Computed values

Crystal, Space group, Case, Theory, Remark, Result
monoclinic HfO2, P21/c, Zr on Hf's site next to interstitial F, DFT-HSE06, Zr_Hf–F_i can rearrange into a lower defect; F_i can rearrange into a lower defect, "Eb ((Zr(Hf)-F(i))¹⁻ formed from Zr(Hf)⁰ + F(i)¹⁻, > 0 is attractive) 0.06 eV"
monoclinic gallium oxide, -, Li(Ga)-In(Ga), PBE0, the host may rearrange around In_Ga–Li_Ga(+1), "Eb ((In(Ga)-Li(Ga))¹⁺ formed from In(Ga)⁰ + Li(Ga)¹⁺, > 0 is attractive) -0.06 eV"